Calculated properties

We ran r²SCAN+rVV10 with HSE06 band edges on Cu3Au(111) on LaOBr(001) (matlockite structure) and found that its n-type barrier height is 1.80 eV. When a TaRh<sub>3</sub> contact on AlN(0001) is calculated with r²SCAN with HSE06 band edges (remark: this method failed its lab check), the n-type barrier height is 3.25 eV and the p-type barrier height is 2.35 eV. We ran r²SCAN with HSE06 band edges on an Y contact on 3C-SiC(110) (remark: this method failed its lab check) and found that its n-type barrier height is 0.63 eV and its p-type barrier height is 1.59 eV. We ran r²SCAN+rVV10 with HSE06 band edges on a MoP<sub>2</sub>(111)/ZnSe(110) Schottky contact (remark: this method failed a lab check: a barrier's change between two metals on one substrate) and found that its n-type barrier height is 1.03 eV and its p-type barrier height is 1.31 eV. We ran r²SCAN+rVV10 with HSE06 band edges on a Co<sub>2</sub>FeSi(100)/Cu<sub>2</sub>HgGeS<sub>4</sub>(001) Schottky contact (remark: this method failed a lab check: a barrier's change between two metals on one substrate) and found that its n-type barrier height is -0.10 eV and its p-type barrier height is 1.18 eV. We ran r²SCAN+rVV10 with HSE06 band edges on a ThTe(100)/CsPbF<sub>3</sub>(100) Schottky contact, coincidence cell 2 (remark: this method failed a lab check: a barrier's change between two metals on one substrate) and found that its n-type barrier height is 2.03 eV and its p-type barrier height is 0.736 eV. When a TbTe(100)/MnTe(11-20) Schottky contact is calculated with r²SCAN+rVV10 with HSE06 band edges (remark: this method failed a lab check: a barrier's change between two metals on one substrate; 4f levels left out), the n-type barrier height is 0.20 eV and the p-type barrier height is 0.86 eV. We ran r²SCAN+rVV10 with HSE06 band edges on Mo(110) bonded to La-terminated La<sub>2</sub>SiO<sub>5</sub>(010) and found that its n-type barrier height is 2.02 eV. When a Sn contact on AlGaAs<sub>2</sub>(001) is calculated with r²SCAN with HSE06 band edges (remark: this method failed a lab check: a barrier's change between two contacts on one III–V crystal; this method failed a lab check: a barrier's change between two nitrides or other such compounds on Si or Ge), the n-type barrier height is 0.83 eV and the p-type barrier height is 0.91 eV. We ran r²SCAN with hybrid band edges on amorphous Al<sub>0.5</sub>Si<sub>0.5</sub>O<sub>1.27</sub>N<sub>0.32</sub>/GaN (remark: a learned potential made the glass; this method failed a lab check: barrier for electrons) and found that its conduction band offset (Al<sub>0.5</sub>Si<sub>0.5</sub>O<sub>1.27</sub>N<sub>0.32</sub> relative to GaN) is 3.084 eV. When a Zn contact on AlGaAs<sub>2</sub>(110) is calculated with r²SCAN with HSE06 band edges (remark: this method failed a lab check: a barrier's change between two contacts on one III–V crystal; this method failed a lab check: a barrier's change between two nitrides or other such compounds on Si or Ge), the n-type barrier height is 1.05 eV and the p-type barrier height is 0.69 eV. We ran r²SCAN+rVV10 with HSE06 band edges on Tl(0001) bonded to SnO<sub>2</sub>(101) and found that its n-type barrier height is -0.23 eV. When ML SnSe<sub>2</sub> contacted by graphite is calculated with r²SCAN+rVV10 with HSE06 band edges (remark: this method failed a lab check: a barrier's change between two contacts, against spectra), the n-type barrier height is 0.208 eV and the p-type barrier height is 1.23 eV. We ran r²SCAN with HSE06 band edges on YSi on In2AsP(001) (remark: this method failed a lab check: a barrier's change between two contacts on one III–V crystal; this method failed a lab check: a barrier's change between two nitrides or other such compounds on Si or Ge) and found that its n-type barrier height is -0.124 eV and its p-type barrier height is 0.874 eV. When a V<sub>3</sub>Ir contact on Si(110) is calculated with r²SCAN with HSE06 band edges (remark: this method failed its lab check), the n-type barrier height is 0.64 eV and the p-type barrier height is 0.48 eV. We ran r²SCAN+rVV10 with HSE06 band edges on a 1T'-MoTe<sub>2</sub>(001)/Cs<sub>2</sub>ZrCl<sub>6</sub>(111) Schottky contact (remark: this method failed a lab check: a barrier's change between two metals on one substrate) and found that its n-type barrier height is 1.83 eV and its p-type barrier height is 3.10 eV.